[MACE-MPA-0 (machine-learned potential)] Fe5Cr3Mn3Si5 (No. 160): formation energy per atom = -0.32 eV/atom
[r2SCAN] NbV3W (C2/m): formation energy per atom = 0.00 eV/atom
[r2SCAN+U] AlBe3CuO5 (No. 160): formation energy per atom = -2.78 eV/atom
[r2SCAN+SOC] Ga2Cd3La2 (No. 12) (remark: doubtful: it includes the strain energy of another functional's geometry): formation energy per atom = -0.48 eV/atom